Calculated properties

DFT-r2SCAN predicts that BaSc2TeSe2S in Cmcm has a unit-cell volume of 748.7 Å³ and a number of atoms in the cell of 28.